Calculated properties

1. Y$_2$GaP in Cmcm, orthorhombic: r2SCAN plasma energy (a) 3.6 eV, plasma energy (b) 1.1 eV, plasma energy (c) 3.5 eV
2. LaPt$_2$ZnGa in I$\bar{4}$m2, tetragonal: r2SCAN states at Fermi level with spin-orbit coupling 0.53 per eV per atom
3. Ba$_{10}$SrCa$_6$ in C2/m, monoclinic: r2SCAN states at the Fermi level per eV per atom of its element (Ba 5d) 1.03, states at the Fermi level per eV per atom of its element (Sr 4d) 0.68, states at the Fermi level per eV per atom of its element (Ca 3d) 0.49
4. Y4MgRh5 in P4/mmm: r2SCAN unscreened plasma energy of free electrons 4.34 eV, least unscreened plasma energy over polarisations 4.21 eV, lowest plasmon 11.27 eV, plasmonic quality −ε1/ε2 at 633 nm 0.46, sunlight absorbed by an opaque piece 40 %, daylight through a 10 nm film 42 %
5. cubic iron diselenide, point defect P$_{\mathrm{Se}}$: r2SCAN with HSE06 band edges transition level above valence band (0/-1) 1.49 eV, transition level below conduction band (0/-1) 0.09 eV
6. altaite (lead monotelluride): LAK longitudinal speed of sound 3.00 km/s, transverse speed of sound 1.75 km/s, Debye temperature 168 K [measured: longitudinal speed of sound 2910 m/s, or 2.91 km/s (rock-salt, ultrasonic), transverse speed of sound 1600 m/s, or 1.6 km/s (NaCl type), Debye temperature 130 K (calorimetric)]
7. SnS2 on PtTe2: r2SCAN+rVV10 (remark: unreliable, as it has next to no gap) binding energy 13.5 meV/Å², spacing 3.60 Å, interface dipole 0.111 eV
8. PbPdO$_2$ (lead palladium oxide) in Imma, orthorhombic, conduction electrons: r2SCAN with spin–orbit coupling (remark: The undoped crystal's own electrons and holes change the coefficient by 10 μV/K or more up to 10²⁰ per cm³ at 300 K, up to 10²⁰ at 600 K and up to 10²⁰ at 900 K, and the second set's often at heavier doping and lower temperature too. Those values, of which some even have their sign reversed, hang on the overlap, and on giving electrons and holes the same relaxation time. r2SCAN can close a real gap. HSE06 gives these bands a gap of 0.94 eV) Seebeck coefficient at 600 K (doping 1e+18 per cm³) 18 μV/K, Seebeck coefficient at 600 K (doping 1e+19 per cm³) -1 μV/K, Seebeck coefficient at 600 K (doping 1e+20 per cm³) -140 μV/K, Seebeck coefficient at 600 K (doping 1e+21 per cm³) -109 μV/K
9. Sc$_5$Mg$_4$Au in P4/mmm, tetragonal: r2SCAN nearest neighbours (Sc–Au) 2.95 Å, nearest neighbours (Sc–Mg) 3.08 Å
10. Nb$_6$RuIr in Pm$\bar{3}$, cubic: PET-OMAD-S (machine-learned potential) shear modulus (Hill average) 79.60 GPa, Young's modulus (Hill average) 210.7 GPa, highest zone-centre vibration of the computed cell 275.5 cm⁻¹, energy of mixing from Nb3Ir and Nb3Ru in the Pm-3n structure -2.597 meV/atom, Poisson's ratio (Hill average) 0.323, longitudinal speed of sound in a polycrystal 5.368 km/s
11. CaBi$_2$TiO$_6$ in R3, rhombohedral: r2SCAN elastic constant (C11) 166 GPa, elastic constant (C12) 125 GPa, elastic constant (C13) 36.9 GPa, elastic constant (C33) 93.8 GPa, elastic constant (C44) 30.7 GPa, elastic constant (C14) 6.2 GPa
12. Ba$_6$AsTe$_2$Br$_3$ in C2/m, monoclinic: r2SCAN+rVV10 calculated band gap with spin-orbit coupling 0.00 eV
13. LaNi$_2$AsN in Cmcm, orthorhombic: r2SCAN interband ε2 (0.5 eV) 48, interband ε2 (0.75 eV) 36, interband ε2 (1 eV) 23, interband ε2 (1.25 eV) 20, interband ε2 (1.5 eV) 17, interband ε2 (2 eV) 12
14. PbCl$_4$ (tetrachloroplumbane) in C2/c, monoclinic, point defect Sb$_{\mathrm{Pb}}$: the study of a defect in HSE06 (with r2SCAN+rVV10's lattice and size correction) defect's acceptor level by HSE06, above the valence-band top 2.46 eV, defect's deepest level by HSE06, from the nearer band edge 0.97 eV, dopant donor level below the conduction-band bottom, by HSE06 0.97 eV
15. MgOsO$_4$ in Pnc2, orthorhombic: MACE-MPA-0 (machine-learned potential) lowest optical phonon at the zone centre (negative if imaginary) 117.7 cm⁻¹
16. LaPtZnAl$_2$ in P4/nmm, tetragonal: r2SCAN colour CIELAB (L*) 79, colour CIELAB (a*) 0.00, colour CIELAB (b*) 5, colour CIELAB (C*) 5